{"compound": "tetragonal rubidium lithium zinc oxide (RbLiZnO2)", "space_group": "I-4m2", "method": "DFT (r2SCAN)", "ΔH_f [eV/atom]": -1.7}
{"compound": "cubic intermetallic LiSc2Ir", "space_group": "Fm-3m", "method": "DFT (r2SCAN)", "ΔH_f [eV/atom]": -0.7}
{"compound": "triclinic rubidium mercury plutonium oxide (Rb2HgPu3O12)", "space_group": "P-1", "method": "r²SCAN+U", "ΔH_f [eV/atom]": -2.2}
{"compound": "monoclinic intermetallic Ca2Al3Ga5", "space_group": "Pm", "method": "DFT (LDA)", "remark": "doubtful: it includes the strain energy of another functional's geometry", "ΔH_f [eV/atom]": -0.4}
{"compound": "monoclinic intermetallic Nb4Pd4Pt3", "space_group": "C2/m", "method": "DFT (r2SCAN)", "ΔH_f [eV/atom]": -0.5}
{"compound": "cubic intermetallic TiNi3", "space_group": "Fm-3m", "method": "DFT-PBEsol", "ΔH_f [eV/atom]": -0.3, "observed": "TiNi3 (P63/mmc): formation enthalpy -140.3 kJ/mol"}
{"compound": "tetragonal intermetallic FeCo5Ga2", "space_group": "I4/mmm", "method": "DFT (r2SCAN)", "ΔH_f [eV/atom]": -0.2}
{"compound": "K2AsH", "space_group": "Cmcm", "method": "r²SCAN+rVV10", "ΔH_f [eV/atom]": -0.5}
{"compound": "rhombohedral potassium beryllium phosphide (K4BeP2)", "space_group": "R-3m", "method": "DFT (r2SCAN)", "ΔH_f [eV/atom]": -0.5}
{"compound": "double perovskite Ba2CoWO6", "method": "DFT (r2SCAN)", "ΔH_f [eV/atom]": -2.6}
{"compound": "triclinic HfS2Cl2", "space_group": "P-1", "method": "DFT (LDA)", "remark": "doubtful: it includes the strain energy of another functional's geometry", "ΔH_f [eV/atom]": -1.6}
{"compound": "cubic intermetallic CaZrZnGa", "space_group": "F-43m", "method": "SCAN+rVV10", "ΔH_f [eV/atom]": -0.3}
{"compound": "rhombohedral nickel platinum telluride (NiPt2Te6)", "space_group": "R-3", "method": "rMS-RPBEl", "ΔH_f [eV/atom]": -0.4}
{"compound": "monoclinic calcium iron germanide (CaFe2Ge2)", "space_group": "C2/m", "method": "DFT (r2SCAN)", "ΔH_f [eV/atom]": -0.3}
{"compound": "YZrPd2Sb2", "space_group": "P-3m1", "method": "hybrid DFT (HSE06)", "ΔH_f [eV/atom]": -1.1}
{"compound": "tetragonal Sc4AsTe4", "space_group": "I4/m", "method": "revTPSS", "remark": "doubtful: it includes the strain energy of another functional's geometry", "ΔH_f [eV/atom]": -1.3}
{"compound": "tetragonal tin oxide (Sn3O4)", "space_group": "P42/mbc", "method": "DFT (r2SCAN)", "ΔH_f [eV/atom]": -1.6}
{"compound": "tetragonal hafnium rhodium gallium boride (Hf2Rh5GaB2)", "space_group": "P4/mbm", "method": "DFT (r2SCAN)", "ΔH_f [eV/atom]": -0.9}
{"compound": "tetragonal tantalum telluride (TaTe4)", "space_group": "P4/mcc", "method": "r²SCAN+rVV10", "ΔH_f [eV/atom]": -0.3}
{"compound": "tetragonal intermetallic TiCu4Al3", "space_group": "P4/mmm", "method": "DFT (r2SCAN)", "ΔH_f [eV/atom]": -0.3}
{"compound": "monoclinic lead tin selenide (PbSn4Se5)", "space_group": "C2/m", "method": "SevenNet-l3i5 (machine-learned potential)", "ΔH_f [eV/atom]": -0.5}
{"compound": "tetragonal intermetallic Ca5Mg4Al", "space_group": "P4/mmm", "method": "rev-vdW-DF2", "remark": "doubtful: it includes the strain energy of another functional's geometry", "ΔH_f [eV/atom]": -0.2}
{"compound": "MgHgTe2", "space_group": "P-4m2", "method": "r²SCAN+rVV10", "ΔH_f [eV/atom]": -0.6}
{"compound": "tetragonal intermetallic La3ZrIr2Rh2", "space_group": "P4mm", "method": "vdW-DF-C09", "remark": "doubtful: it includes the strain energy of another functional's geometry", "ΔH_f [eV/atom]": -0.6}
{"compound": "Ba2Ca7", "space_group": "P-31m", "method": "DFT (r2SCAN)", "ΔH_f [eV/atom]": 0.0}
{"compound": "triclinic AuGaI2Br2", "space_group": "P1", "method": "r²SCAN+rVV10", "ΔH_f [eV/atom]": -0.5}
{"compound": "orthorhombic calcium silver silicide (Ca5Ag2Si2)", "space_group": "Cmce", "method": "DFT (r2SCAN)", "ΔH_f [eV/atom]": -0.4}
{"compound": "ZnTiN2", "space_group": "P3m1", "method": "RPA@r²SCAN", "ΔH_f [eV/atom]": -0.9}
{"compound": "cubic intermetallic Cu3AuSn", "space_group": "P213", "method": "DFT (r2SCAN)", "ΔH_f [eV/atom]": 0.1}
{"compound": "cubic intermetallic BeAl7", "space_group": "Fm-3m", "method": "DFT (r2SCAN)", "ΔH_f [eV/atom]": 0.1}
{"compound": "tetragonal intermetallic CaZn11", "space_group": "I41/amd", "method": "DFT (r2SCAN)", "ΔH_f [eV/atom]": -0.2}
{"compound": "orthorhombic intermetallic Ba2Mg5Ag5", "space_group": "Pmmm", "method": "DFT (r2SCAN)", "ΔH_f [eV/atom]": -0.2}